First-principles data

Q: What does r2SCAN meta-GGA give for PbSiO3 (space group Pm-3m)?
A: The conventional cell volume is 51.07 Å³ and the number of formula units Z is 1.

Task: estimate the r2SCAN+D3(BJ) result for VMoSe3Te (space group Cm).
Answer: conventional cell volume 254.4 Å³ and number of atoms in the cell 12

Task: estimate the r2SCAN meta-GGA result for BaAgBi (space group P63/mmc).
Answer: conventional cell volume 201.2 Å³ and number of atoms in the cell 6

Task: estimate the r2SCAN meta-GGA result for CrRh3 (space group Pm-3m).
Answer: conventional cell volume (4 atoms) 54.20 Å³

Q: What does DFT (PBEsol) give for TaV3Pd4 (space group P-1)?
A: The conventional cell volume is 231.1 Å³ and the number of formula units Z is 2.

Task: estimate the DFT-LDA result for B3AlSb4 (space group Amm2).
Answer: conventional cell volume (16 atoms) 322.1 Å³ and volume per atom 20.13 Å³

Task: estimate the HSE06 hybrid DFT result for Ta3W (space group Immm).
Answer: conventional cell volume 139.7 Å³ and number of atoms in the cell 8

Task: estimate the r2SCAN meta-GGA result for YUBi2 (space group P4/mmm).
Answer: conventional cell volume (4 atoms) 132.1 Å³

Q: What does PBE+rVV10L give for zinc-blende GaP (space group F-43m)?
A: The conventional cell volume (8 atoms) is 164.7 Å³.

Q: What does DFT-LDA give for trigonal Te?
A: The conventional cell volume (3 atoms) is 93.16 Å³.

Q: What does LAK give for anti-ThCr2Si2-type Gd2BiO2?
A: The conventional cell volume (Z = 2) is 217.8 Å³.

Q: What does r2SCAN meta-GGA give for Cs2PtCl2Br2 (space group Pmm2)?
A: The conventional cell volume (7 atoms) is 278.8 Å³.

Task: estimate the DFT (PBEsol) result for HfZrAl (space group P63/mmc).
Answer: conventional cell volume (6 atoms) 117.8 Å³ and volume per atom 19.64 Å³

Task: estimate the GFN1-xTB (tight binding) result for GeSi4 (space group C2/m).
Answer: conventional cell volume 449.1 Å³, number of formula units Z 4 and volume per atom 22.45 Å³

Task: estimate the r2SCAN+rVV10 result for C14H18 (space group P2_1/c).
Answer: conventional cell volume 513.3 Å³ and number of formula units Z 2

Q: What does SG4 give for Ba2Ga3Al4Ge (space group P-4m2)?
A: The conventional cell volume is 220.1 Å³ and the number of atoms in the cell is 10.

Q: What does r2SCAN+U give for FeO(OH) (space group I4_1md)?
A: The conventional cell volume is 319.0 Å³, the number of formula units Z is 8 and the volume per atom is 9.970 Å³.

Q: What does DFT (PBEsol) give for LiRhSSe (space group R3m)?
A: The conventional cell volume (hexagonal axes, 12 atoms) is 209.9 Å³.

Task: estimate the r2SCAN meta-GGA result for CaFeO3 (space group P21/c).
Answer: conventional cell volume 211.0 Å³, number of formula units Z 4 and volume per atom 10.55 Å³

Task: estimate the PET-OMat-S (machine-learned potential) result for Ca10SeSTe8 (space group C222) (remark: doubtful: it relaxed to a cell whose proportions differ from the given one's by over 8%).
Answer: conventional cell volume 1574 Å³, number of formula units Z 2 and volume per atom 39.35 Å³

Task: estimate the PET-OMat-S (machine-learned potential) result for Ni2Cu (space group C2/c).
Answer: conventional cell volume (Z = 4) 132.9 Å³ and volume per atom 11.08 Å³

Q: What does r2SCAN meta-GGA give for Lu2Ta3N4 (space group I4/mmm)?
A: The conventional cell volume (18 atoms) is 226.1 Å³.

Q: What does r2SCAN+rVV10 give for L12 PtNi3 (space group Pm-3m)?
A: The conventional cell volume (Z = 1) is 47.02 Å³ and the volume per atom is 11.76 Å³.

Task: estimate the r2SCAN+U result for K2V3O8 (space group P4bm).
Answer: conventional cell volume 415.7 Å³ and number of atoms in the cell 26